Calculated properties

When Ag3Sn4 in C2/m is calculated with r²SCAN, the cell volume is 337.5 Å³ and the number of atoms in the cell is 14.

When MgZn4S3O2 in Imm2 is calculated with r2SCAN+D3(BJ)-ATM, the cell volume is 322.8 Å³ and the number of atoms in the cell is 20.